AuSnY (space group R3m, no. 160)
functional: r²SCAN+rVV10
enthalpy of formation: -0.92 eV/atom

Th2GeP (space group R-3m)
functional: DFT-PBEsol
calculated energy band gap: 0.00 eV

GeIn2MgN4 (space group I-4, no. 82)
functional: PET-OMAD-S (machine-learned potential)
enthalpy of formation: -0.34 eV/atom

BaMgSbBr (space group P-3m1)
functional: r²SCAN+rVV10
volume per atom: 35.5 Å^3/atom